Sn6S5 [C2/m], -1.6% uniaxial strain along [001] by DFT-PBEsol => cell volume per atom 23 Å^3/atom
CH8N4O4S [P-1, #2], at 2 GPa by r2SCAN+D3(BJ) => cell length a 5.846 angstrom, lattice constant b 7.236 angstrom, unit-cell edge length c 7.416 angstrom, theoretical density 2.033 g/cm³, average nearest-neighbor distance 1.171 angstrom, distance from hydrogen to the closest atom in its first coordination shell 1.011 angstrom
Ta3MoAs4P4 [Cm, #8], niobium-on-tantalum substitution (next to 5 As, 3 P and 3 Ta), on 1 of 9 sublattice sites by DFT-PBEsol => density of electronic states g(E) within roughly 0.4 eV on either side of the Fermi level 0.323 states/eV per atom
Ti8Bi2Te [C2/m, #12] by DFT-r2SCAN => asymptotic Curie temperature -40 K
Hf3NbCN3 [Pmm2] by DFT-HSE06 => calculated VBM–CBM gap 0.0 eV
LiAlAs2O7 [C2] by DFT-r2SCAN (remark: signs depend on the cell's orientation) => r61 (electronic contribution) -0.49 pm/V, r63 (electronic contribution) 0.24 pm/V, r32 (electronic contribution) -0.51 pm/V, r41 (electronic contribution) 0.24 pm/V, r12 (electronic contribution) -0.47 pm/V, r43 (electronic contribution) -0.51 pm/V
Ni6B2P [Immm, #71] by DFT-r2SCAN => shortest B–B bond length 1.83 angstrom, d_NN(Ni–B) 2.00 angstrom, d_NN(Ni–P) 2.21 angstrom
Ca4GeN4 [P-1] by DFT-r2SCAN => elastic modulus c44 46.4 GPa, elastic modulus c55 48.4 GPa, elastic modulus c66 63.5 GPa, elastic modulus c14 -5.6 GPa, elastic modulus c15 12.9 GPa, elastic modulus c16 -7.6 GPa